Computed values

compound  space group  system  theory  remark  result
trirutile Li2GeF6  -  -  DFT-r2SCAN  -  maximum phonon frequency 686 cm-1; highest Γ-point LO phonon wavenumber 686 cm-1; arithmetic mean of the phonon frequencies 336 cm-1; ΘD from the first moment of the phonon DOS 644 K; largest frequency gap in the phonon band structure 32 cm-1; vibrational zero-point energy 62.4 meV per atom
SiC (110) (F-43m) with an orthorhombic Fe3C (010) overlayer, lattice match 2  -  -  r²SCAN+rVV10  this method failed a lab check: work of separation  W_sep 4.13 J m⁻²
trigonal Cu2GaInO4  P-3m1, #164  -  SevenNet-l3i5 (machine-learned potential)  -  lowest q = 0 optical phonon frequency ν_opt (minus sign if imaginary) 46.77 cm-1
Sn3GeTe4  R3m  electrons  HSE06 + spin-orbit coupling  -  S (300 K, doping 1e+18 cm⁻³) -261 μV/K; S (300 K, doping 1e+19 cm⁻³) -131 μV/K; S (300 K, doping 1e+20 cm⁻³) -81 μV/K; S (300 K, doping 1e+21 cm⁻³) -45 μV/K
triclinic C24H32Br2N4O6  P-1, #2  -  r²SCAN+rVV10  -  calculated band-gap energy 3.41 eV
CsCu(SO4)2  C2/m  -  DFT-r2SCAN  -  distance to the convex hull 15 meV per atom; crystal binding energy relative to isolated atoms 4.19 eV per atom; crystal density 3.63 g/cm^3
Mg4CdO5  C2/m  -  DFT-r2SCAN  -  bulk modulus B0 159 GPa
rhombohedral Sr5Ni2Pd11  R-3m, #166  u: 5.1, double counting: fixed, bands: r2scan, kelvin: 600  r²SCAN+DMFT at 600 K with U = 5.1 eV and a fixed double counting, paramagnetic  -  gap in the paramagnetic DMFT spectral function 0.0 eV; largest long-lived local moment along one axis in paramagnetic DMFT 0.57 Bohr magnetons; largest equal-time local moment along one axis in DMFT 1.01 Bohr magnetons